OsTc5N3 [R3m] by r2SCAN meta-GGA => magnetic moment 0.0 μB/atom
Sr3ThSe7 [Imm2, #44] by r2SCAN+rVV10 => magnetic moment 0.0 μB/atom
BaMn2Ge2 [I4/mmm, #139] by WC => magnetic moment 0.9 μB/atom
SrMnO3 [Pm-3m] by r2SCAN meta-GGA => magnetic moment 0.0 μB/atom
dicobalt silicide [P-62m, #189] by PBEsol+SOC => magnetic moment 0.5 μB/atom
MnTiF6 [Fm-3m], +2% uniaxial strain along [111] by r2SCAN meta-GGA => magnetic moment 0.6 μB/atom
Ti2PdPtIn2 [P-6m2, #187] by r2SCAN meta-GGA => magnetic moment 0.0 μB/atom
Ca2ScMn6Si6 [I4/mmm, #139] by r2SCAN meta-GGA => magnetic moment 0.0 μB/atom
La5Si3 [I4/mcm, #140] by DFT (PBEsol) => magnetic moment 0.0 μB/atom
silver orthoborate [R32, #155] by r2SCAN meta-GGA => magnetic moment 0.0 μB/atom
ZnCoO(PO4) [P-1, #2] by r2SCAN+U => magnetic moment 0.0 μB/atom
Bi2ZnO4 [P42/mbc] by r2SCAN meta-GGA => magnetic moment 0.0 μB/atom
SrCo2Al3 [Cmcm] by r2SCAN meta-GGA => magnetic moment 0.0 μB/atom
CaZrN2 [R-3m] by r2SCAN meta-GGA => magnetic moment 0.0 μB/atom
Co2Cu2Al [I4/mmm, #139] by HSE06 hybrid DFT => magnetic moment 0.7 μB/atom
CuInAlTe4 [P-3m1, #164] by r2SCAN+rVV10 => magnetic moment 0.0 μB/atom
K2UTiTe4 [P2/m, #10] by r2SCAN+rVV10 => magnetic moment 0.5 μB/atom
1T-niobium diselenide by rev-vdW-DF2 => magnetic moment 0.0 μB/atom
PbCeOS2 [P4/nmm, #129] by r2SCAN meta-GGA => magnetic moment 0.0 μB/atom
Ag2Te [I4132] by r2SCAN+rVV10 => magnetic moment 0.0 μB/atom
VFeNi4 [Cmmm, #65], cell parameters taken from VFePd4 by r2SCAN meta-GGA => magnetic moment 0.4 μB/atom
Li2InSb [Fm-3m, #225] by r2SCAN+rVV10 => magnetic moment 0.0 μB/atom
DyNi2Pb [Fm-3m, #225] by HISS => magnetic moment 1.4 μB/atom
ScTi5In6 [Immm, #71] by r2SCAN meta-GGA => magnetic moment 0.0 μB/atom